First-principles data

## ordered Hf₀.₅Zr₀.₅O₂ [P4̄m2, #115]
DFT (r2SCAN) results
specific heat at 300 K: 0.349 J/(g K)

## cubic ordered In₀.₈₇₅Al₀.₁₂₅P [F4̄3m, #216]
r2SCAN+rVV10 results
specific heat at 300 K: 0.332 J/(g K)

## rhombohedral Al₆C₃N₂ [R3̄m, #166]
DFT (r2SCAN) results
specific heat at 300 K: 0.803 J/(g K)

## ferroelectric orthorhombic hafnium dioxide
DFT (r2SCAN) results
specific heat at 300 K: 0.272 J/(g K)

## inverse spinel dizinc stannate [Imma, #74]
DFT (r2SCAN) results
specific heat at 300 K: 0.443 J/(g K)

## InGa7As8 [F-43m]
DFT (r2SCAN) results
specific heat at 300 K: 0.312 J/(g K)

## orthorhombic ordered Mg₀.₇₅Cd₀.₂₅O [Pmn2₁, #31]
DFT (r2SCAN) results
specific heat at 300 K: 0.611 J/(g K)

## LuWO4 [P2/c]
r2SCAN+U results
specific heat at 300 K: 0.273 J/(g K)